crystal; symmetry; system; theory; remark; result; experimental value
Cr2MoNb2N5; P1; -; PBEsol; -; mean atomic volume 9.6 Å³/atom; -
Ba2 Cr1 O4; #14; -; r2SCAN+U and HSE06; -; wavenumber of the highest-lying longitudinal polar phonon 815 1/cm; -
CeMnNi4; F-43m; -; r2SCAN; -; mean atomic volume 13.8 Å³/atom; -
Ba2Sr2Y2Cu6O13; Fmm2; -; r2SCAN+U; -; "electric field gradient Vzz at Ba 11.5 ×10²¹ V/m²; electric field gradient asymmetry η at the barium nucleus 0.05; absolute value of the nuclear quadrupole coupling constant of barium 65.4 MHz; frequency of the uppermost Ba NQR line 32.7 MHz; electric field gradient Vzz at Sr -5.24 ×10²¹ V/m²; electric field gradient asymmetry η at the strontium nucleus 0.82"; -
fergusonite YNbO4; -; -; r2SCAN; -; bulk modulus K 150 GPa; -
Sc2InN3; C2/c; -; TM; -; "calculated largest gap near EF 1.382 eV; calculated HOMO-LUMO gap 1.382 eV"; -
Ba2 Bi2 O5; #14; -; HSE06; -; calculated VBM–CBM gap 3.10 eV; -
Ge1 Hf1 Rh1 Ru1; #119; -; r2SCAN; -; "Hf–Rh nearest-neighbor distance 2.72 Å; Hf–Ru nearest-neighbor distance 2.72 Å; Ru–Ge nearest-neighbor distance 2.72 Å"; -
Ba1 F6 Tl2 Zn1; #148; -; r2SCAN; -; electron band mass 0.52 m0; -
Ti; P6/mmm; -1.2% uniaxial strain along [1-100]; AM05; -; calculated VBM–CBM gap 0.00 eV; unstrained Ti (P63/mmc): band gap 0 eV (a metal, no gap)
RbLuS2(0001) (R-3m) with a Ti9Se2(100) (Pbam) overlayer; -; -; r2SCAN+rVV10; this method failed a lab check: work of separation; interfacial work of separation 0.29 J/m²; -
Ni3 Sn2 Y1; #189; -; r2SCAN; -; DOS(EF) (with SOC) 0.61 per eV per atom; -